1. Ga2Al5P5S3 in Cmc21: r2SCANh conventional cell volume (Z = 4) 1265 Å³, volume per atom 21.08 Å³
2. TaLiS2 in P63/mmc: GGA-PBE conventional cell volume (Z = 2) 151.2 Å³, volume per atom 18.90 Å³